Simulation summary

| formula | space group | functional | result |
|---|---|---|---|
| CaPbTi$_2$O$_6$ | #25 | SevenNet-0 (machine-learned potential) | cell volume V 137.3 Å³; number of formula units Z 1 |
| Hf$_3$ZrO$_8$ | #111 | PBE | cell volume 135.7 Å³; number of formula units Z 1 |
| Al2VO4(PO4) | P2221 | r2SCAN+U | unit cell volume (Z = 2) 390.2 Å³ |
| IrMn | #123 | SevenNet-l3i5 (machine-learned potential) | unit cell volume (Z = 1) 25.96 Å³ |
| Se3S | Im-3m | PET-OMat-S (machine-learned potential) | volume of the unit cell (Z = 2) 170.5 Å³; volume per atom 21.31 Å³ |
| Hf₂AgN | No. 194 | HSE06 | cell volume (8 atoms) 129.8 Å³; volume per atom 16.23 Å³ |
| Li$_3$UO$_4$ | #139 | PBEsol+U | volume of the conventional unit cell (Z = 2) 167.2 Å³ |
| BaLaAlO4 | I4mm | PET-OMat-S (machine-learned potential) | unit-cell volume 194.8 Å³; number of atoms in the cell 14 |